- V (bcc, high-purity sample): Sommerfeld coefficient (experimental) 9.67 mJ/(mol K²)